Simulation summary

LiErSe$_2$ (No. 166) | r2SCAN | mean polar LO phonon energy: 33 meV
Zr$_3$TiS$_8$ (No. 166) | r2SCAN+rVV10 and r2SCAN | mean polar LO phonon energy: 35 meV
PtO$_2$ (No. 186) | r2SCAN+rVV10 and r2SCAN | mean polar LO phonon energy: 79 meV
Cu$_2$CdO$_4$ (No. 88) | r2SCAN | mean polar LO phonon energy: 36 meV
gray Se | r2SCAN+rVV10 and r2SCAN | mean polar LO phonon energy: 17 meV
Mg$_3$ZnO$_4$ (No. 47) | r2SCAN | mean polar LO phonon energy: 80 meV
BeZnSn2As4 (I-42m) | r2SCAN | mean polar LO phonon energy: 29 meV
orthorhombic-I ZrO$_2$ (No. 61) | r2SCAN | mean polar LO phonon energy: 81 meV
CaBiCuSe3 (P21/m) | r2SCAN+rVV10 and r2SCAN | mean polar LO phonon energy: 23 meV
Ca2ScAlS5 (Cmc21) | r2SCAN | mean polar LO phonon energy: 38 meV
PtGeS4 (C2/m) | r2SCAN+rVV10 and r2SCAN | mean polar LO phonon energy: 31 meV
CaSiO$_3$ (No. 74) | r2SCAN | mean polar LO phonon energy: 95 meV
Ga$_2$Ti$_2$O$_7$ (No. 14) | r2SCAN | mean polar LO phonon energy: 80 meV
KYO$_2$ (No. 166) | r2SCAN | mean polar LO phonon energy: 64 meV
defect chalcopyrite HgIn$_2$Se$_4$ | r2SCAN+rVV10 and r2SCAN | mean polar LO phonon energy: 19 meV
La$_2$WO$_6$ (No. 19) | r2SCAN | mean polar LO phonon energy: 66 meV